DFT results

Q: What does r2SCAN+rVV10 give for Cu2WS4 in P-42c?
A: The pressure coefficient of the mean refractive index is 42.43 10⁻³ per GPa, the max. stress optical coefficient (SOC) is 17.6 per TPa, the maximum M2 (longitudinal acoustic mode) is 66.94 10⁻¹⁵ s³/kg and the maximum Brillouin figure of merit n⁷p²/(ρv) is 1404 10⁻⁹ m² s/kg.